Computed values

When Ni4B3 [Pnma] (at 6 GPa) is calculated with DFT-r2SCAN, the maximum distance from Ni to its first-shell neighbors is 2.590 Å and the relative volume variation is -2.038 %.